compound  space group  system  functional  result
InGaZnO4  P2/m  Al on Ga's site next to Mg on Zn's site, an ordered alloy  r2SCAN  complex binding energy for (Al_Ga–Mg_Zn)× formed from Al_Ga× + Mg_Zn× (> 0 is attractive) 0.01 eV
wurtzite GaN  P63mc  Be on Ga's site next to Si on Ga's site  HSE06  complex binding energy for p-type limit, EF = Ev (> 0 is attractive) 0.07 eV; complex binding energy for EF = Ev + Eg/2 (> 0 is attractive) 0.48 eV; complex binding energy for n-type limit, EF = Ec (> 0 is attractive) 0.48 eV; complex binding energy for neutral pair from neutral constituents (> 0 is attractive) 3.27 eV